With HSE06+SOC, we obtain for gamma-magnesium silver antimonide a relaxation-time-normalized electrical conductivity of the undoped crystal at 300 K of 120 ×10¹⁸ per Ω m s, a relaxation-time-normalized electrical conductivity of the undoped crystal at 600 K of 120 ×10¹⁸ per Ω m s and a relaxation-time-normalized electrical conductivity of the undoped crystal at 900 K of 130 ×10¹⁸ per Ω m s.
Calculations on two-layer IrBr3 with r2SCAN+rVV10 (remark: this method failed a lab check: normal stiffness) yield a perpendicular interlayer spring constant per unit area (k⊥) of 48.0 GPa/nm.
Calculations on La5RhS4 (space group I4/mmm) with r2SCAN+rVV10 yield an atomic volume of 25.4 Å^3/atom.
With LC-ωPBE, we obtain for CdLi2GeS3Se (space group Cm, #8) a calculated VBM–CBM gap of 7.96 eV.